Computed values

Calculations on ordered Zn<sub>0.5</sub>Hg<sub>0.5</sub>Se<sub>0.75</sub>Te<sub>0.25</sub> (No. 6) with PET-MAD-S 1.6+D3(BJ) (machine-learned potential) yield a cell volume (8 atoms) of 215.6 Å³.
Calculations on barium stannate (No. 63) with SevenNet-l3i5 (machine-learned potential) yield a cell volume (Z = 12) of 915.9 Å³.
With BEEF-vdW, we obtain for CaMg<sub>2</sub>Cu<sub>2</sub> (No. 2) a cell volume of 110.5 Å³, a number of atoms in the cell of 5 and a volume per atom of 22.10 Å³.
With r²SCAN, we obtain for La3Pd3O11 (Pn-3) a cell volume of 846.6 Å³ and a number of atoms in the cell of 68.